Q: What does r²SCAN give for CaMg4 [Immm]?
A: The width of hyperbolic range is 0.00 eV and the mean interband ε2 from 800 to 2500 nm is 44.

Task: estimate the r²SCAN result for BaAuIn₅ [P4/mmm].
Answer: width of hyperbolic range 0.00 eV and mean interband ε2 from 800 to 2500 nm 50

Q: What does r²SCAN give for V4W3Mo4 [I4/mmm]?
A: The width of hyperbolic range is 0.00 eV and the mean interband ε2 from 800 to 2500 nm is 43.

Task: estimate the r²SCAN result for Ca6Ni2Sn [Immm].
Answer: width of hyperbolic range 0.00 eV and mean interband ε2 from 800 to 2500 nm 27

Task: estimate the r²SCAN result for Y3Cu2Zn [P-3m1].
Answer: width of hyperbolic range 0.00 eV and mean interband ε2 from 800 to 2500 nm 30

Q: What does r²SCAN give for Cs₂ScU₃O₁₂ [R3̄m]?
A: The width of hyperbolic range is 0.09 eV and the mean interband ε2 from 800 to 2500 nm is 0.67.

Task: estimate the r²SCAN result for Zn₃Ga₄Al₂ [P3m1].
Answer: width of hyperbolic range 0.00 eV and mean interband ε2 from 800 to 2500 nm 105

Q: What does r²SCAN give for RhPdZn₆ [Fmmm]?
A: The width of hyperbolic range is 0.00 eV and the mean interband ε2 from 800 to 2500 nm is 44.

Task: estimate the r²SCAN result for RhCuGa6 [Cmmm].
Answer: width of hyperbolic range 0.00 eV and mean interband ε2 from 800 to 2500 nm 41